{"formula": "LiAuF4", "sg": "C2/c", "case": "sulfur-on-fluorine substitution, Wyckoff site 8f, x = 0.11, y = 0.1, z = 0.68, optimal growth conditions for forming this defect", "xc": "r2SCAN with HSE06 band edges", "formation energy with Fermi level at valence band top (charge +3) [eV]": 2.60, "formation energy with Fermi level at valence band top (charge +2) [eV]": 2.34, "formation energy with Fermi level at valence band top (charge +1) [eV]": 3.42, "formation energy with Fermi level at valence band top (charge 0) [eV]": 5.27, "formation energy with Fermi level at valence band top (charge -1) [eV]": 8.39}
{"formula": "InSbS3", "sg": "Pnma", "case": "tellurium-on-antimony substitution, growth conditions giving the lowest defect formation energy", "xc": "r2SCAN+rVV10 with HSE06 band edges", "formation energy with Fermi level at valence band top (charge +1) [eV]": -0.68, "formation energy with Fermi level at valence band top (charge 0) [eV]": 0.74, "formation energy with Fermi level at valence band top (charge -1) [eV]": 2.20}
{"formula": "brannerite-type ZnV2O6", "sg": "C2/m", "case": "oxygen self-interstitial, growth conditions giving the lowest defect formation energy", "xc": "r2SCAN with HSE06 band edges", "formation energy with Fermi level at valence band top (charge +4) [eV]": -0.88, "formation energy with Fermi level at valence band top (charge +3) [eV]": -0.74, "formation energy with Fermi level at valence band top (charge +1) [eV]": 1.10, "formation energy with Fermi level at valence band top (charge 0) [eV]": 2.48, "formation energy with Fermi level at valence band top (charge -1) [eV]": 5.77, "formation energy with Fermi level at valence band top (charge -2) [eV]": 7.81}
{"formula": "c-BAs", "case": "oxygen-on-arsenic substitution, growth conditions giving the lowest defect formation energy", "xc": "r2SCAN with HSE06 band edges", "formation energy with Fermi level at valence band top (charge +1) [eV]": 4.45, "formation energy with Fermi level at valence band top (charge 0) [eV]": 4.75, "formation energy with Fermi level at valence band top (charge -1) [eV]": 6.07, "formation energy with Fermi level at valence band top (charge -2) [eV]": 8.55}
{"formula": "LuYO2(O2)", "sg": "Cm", "case": "Lu vacancy, in equilibrium with the phases into which the crystal would decompose", "xc": "r2SCAN with HSE06 band edges", "remark": "further charges may be stable", "formation energy with Fermi level at valence band top (charge -2) [eV]": 6.61, "formation energy with Fermi level at valence band top (charge -3) [eV]": 9.01}
{"formula": "Bi6SeO12", "sg": "R-3", "case": "oxygen self-interstitial, in equilibrium with the competing phases the host would decompose into", "xc": "r2SCAN with HSE06 band edges", "formation energy with Fermi level at valence band top (charge +1) [eV]": 0.73, "formation energy with Fermi level at valence band top (charge 0) [eV]": 1.39, "formation energy with Fermi level at valence band top (charge -1) [eV]": 2.52, "formation energy with Fermi level at valence band top (charge -2) [eV]": 4.50}
{"formula": "beta-Y2Si2O7", "case": "magnesium-on-yttrium substitution, growth conditions giving the lowest defect formation energy", "xc": "r2SCAN with HSE06 band edges", "remark": "further charges may be stable", "formation energy with Fermi level at valence band top (charge 0) [eV]": 1.86, "formation energy with Fermi level at valence band top (charge -1) [eV]": 3.53}
{"formula": "TiS2", "sg": "R-3m", "case": "niobium-on-titanium substitution, growth conditions giving the lowest defect formation energy", "xc": "r2SCAN+rVV10 with HSE06 band edges", "formation energy with Fermi level at valence band top (charge +1) [eV]": 0.06, "formation energy with Fermi level at valence band top (charge 0) [eV]": 0.66}
{"formula": "BiSnSbO6", "sg": "P312", "case": "Sb vacancy, in the growth that favours it most", "xc": "r2SCAN with HSE06 band edges", "remark": "further charges may be stable", "formation energy with Fermi level at valence band top (charge 0) [eV]": 7.95, "formation energy with Fermi level at valence band top (charge -1) [eV]": 8.70, "formation energy with Fermi level at valence band top (charge -2) [eV]": 9.70, "formation energy with Fermi level at valence band top (charge -3) [eV]": 10.83, "formation energy with Fermi level at valence band top (charge -5) [eV]": 13.63}
{"formula": "SrCaNF", "sg": "R3m", "case": "F vacancy, in the growth that favours it most", "xc": "r2SCAN with HSE06 band edges", "formation energy with Fermi level at valence band top (charge +1) [eV]": -1.04, "formation energy with Fermi level at valence band top (charge -1) [eV]": 2.53}
{"formula": "AgCd2AlO4", "sg": "I-42m", "case": "vacancy on the aluminum sublattice, in equilibrium with the competing phases the host would decompose into", "xc": "r2SCAN with HSE06 band edges", "formation energy with Fermi level at valence band top (charge 0) [eV]": 4.78}
{"formula": "BaBi2O4", "sg": "C2/m", "case": "O vacancy, site 4i at 0.34 0 0.58, in the growth that favours it most", "xc": "r2SCAN+rVV10 with HSE06 band edges", "formation energy with Fermi level at valence band top (charge +2) [eV]": -3.45, "formation energy with Fermi level at valence band top (charge +1) [eV]": -0.95}